Calculated properties

- CuSbTe3 (P2_1/m): r2SCAN+rVV10 energy above hull 89 meV/atom, cohesive energy 2.89 eV/atom, states at Fermi level 0.36 per eV per atom, unenhanced Sommerfeld coefficient 4.30 mJ/(mol K²), density 6.62 g/cm³, formation energy with spin-orbit coupling -0.001 eV/atom
- TaTiVSnS8 (P2/m): PBEsol+DMFT electronic heat capacity coefficient γ 58.91 mJ/(mol K²)
- Ta8Nb3 (C2/m): r2SCAN energy above hull 7 meV/atom, cohesive energy 7.54 eV/atom, states at Fermi level 1.25 per eV per atom, unenhanced Sommerfeld coefficient 32.3 mJ/(mol K²), density 14.45 g/cm³, formation energy with spin-orbit coupling -0.003 eV/atom
- Rb4FeTeCl12 (P4/mmm): r2SCAN+U+rVV10 energy above hull 11 meV/atom, states at Fermi level 0.32 per eV per atom, unenhanced Sommerfeld coefficient 13.5 mJ/(mol K²), density 3.21 g/cm³, formation energy with spin-orbit coupling -1.498 eV/atom